DFT results

## MnNiV2O7 (C2)
SevenNet-l3i5 (machine-learned potential) results
remark: not the ground state
unit cell volume (22 atoms): 280.6 Å³
volume per atom: 12.75 Å³

## CsAg4InSnAs4Se12 (No. 82)
r2SCAN+rVV10 results
unit cell volume: 1291 Å³
number of formula units Z: 2

## V4SiSnC2 (P-6m2)
PET-MAD-S 1.6 (machine-learned potential) results
unit cell volume (8 atoms): 98.22 Å³

## Li2Cu3Al (Pmmm)
r2SCAN results
unit cell volume: 75.18 Å³
number of formula units Z: 1

## TiPt3Si4 (No. 6)
PET-MAD-S 1.6 (machine-learned potential) results
unit cell volume (8 atoms): 121.7 Å³

## vacancy-ordered double perovskite Cs2HfI6
r2SCAN+rVV10 results
unit cell volume (36 atoms): 1553 Å³

## β-Ta (P42/mnm)
PBEsol results
unit cell volume (30 atoms): 541.8 Å³

## Cu2HfAs2 (P-3m1)
PBEsol results
unit cell volume: 82.63 Å³
number of atoms in the cell: 5

## Ag5Sn (No. 38)
PET-MAD-S 1.6 (machine-learned potential) results
unit cell volume: 221.6 Å³
number of atoms in the cell: 12
volume per atom: 18.46 Å³

## Fe7Ni (No. 12)
PET-OMat-S (machine-learned potential) results
unit cell volume: 183.9 Å³
number of formula units Z: 2

## YNiZnSi2 (No. 119)
PBEsol results
unit cell volume (10 atoms): 153.6 Å³

## Ba2MgP2 (No. 36)
PET-MAD-S 1.6+D3(BJ) (machine-learned potential) results
unit cell volume: 600.4 Å³
number of formula units Z: 4

## Ba2MgB2O6 (No. 166)
WC results
unit cell volume (hexagonal axes): 406.2 Å³
number of atoms in the cell: 33

## RuRhSn4 (No. 97)
r2SCAN results
unit cell volume (12 atoms): 235.5 Å³
volume per atom: 19.62 Å³

## ordered K1.5Li2.5Bi (No. 164)
r2SCAN+rVV10 results
unit cell volume (10 atoms): 341.7 Å³
volume per atom: 34.17 Å³

## TlBaAsO4 (No. 62)
HSEsol results
unit cell volume: 472.6 Å³
number of atoms in the cell: 28

## In2PAs (No. 166)
MACE-MPA-0 (machine-learned potential) results
unit cell volume (hexagonal axes): 266.6 Å³
number of formula units Z: 3
volume per atom: 22.22 Å³

## PdIn2 (Fm-3m)
PBEsol results
unit cell volume: 257.0 Å³
number of formula units Z: 4

## WS3 (No. 63)
PBEsol results
unit cell volume (16 atoms): 410.8 Å³

## AgBr3 (No. 166)
PBEsol results
unit cell volume (hexagonal axes, 12 atoms): 361.3 Å³
volume per atom: 30.11 Å³

## Hf2Mo2CN3 (No. 187)
PET-MAD-S 1.6 (machine-learned potential) results
unit cell volume: 88.98 Å³
number of formula units Z: 1

## Hf2AlSi2 (Immm)
PBEsol results
unit cell volume: 164.1 Å³
number of atoms in the cell: 10

## Na2MoO4 (Fd-3m)
PET-MAD-S 1.6 (machine-learned potential) results
unit cell volume (56 atoms): 742.1 Å³

## CsAlBiH (No. 156)
LDA results
unit cell volume (4 atoms): 112.2 Å³